## W-Ir-Cu compound W2IrCu (I4/mmm)
MACE-MPA-0 (machine-learned potential) results
unit cell volume (Z = 2): 116.5 Å³

## Zn3Hg4Se2Te5 (R3m)
Stillinger-Weber (force field) results
unit cell volume (hexagonal axes): 1243 Å³
number of atoms in the cell: 42
volume per atom: 29.59 Å³